First-principles data

RPBE gives a (102)-oriented Pt₂MnTa surface (space group P4/mmm, no. 123) a H adsorption energy (RPBE) of -0.58 eV.
DFT (r2SCAN) gives antiperovskite Co₃MgC (space group Pm3̄m, no. 221) an absorptive part of the interband relative permittivity at 0.5 eV of 22, an absorptive part of the interband relative permittivity at 0.75 eV of 36, an absorptive part of the interband relative permittivity at 1 eV of 41, an absorptive part of the interband relative permittivity at 1.25 eV of 41, an absorptive part of the interband relative permittivity at 1.5 eV of 29 and an absorptive part of the interband relative permittivity at 2 eV of 20.
DFT (r2SCAN) gives Pd₂LaBaP₂ (space group P3̄m1, no. 164) (P = 1.5 GPa) a (V − V_0)/V_0 of -1.693 %.
DFT (r2SCAN) gives RhFr₄O₅ (space group I4, no. 79) a m_e* (∥ ab) of 11 m_0.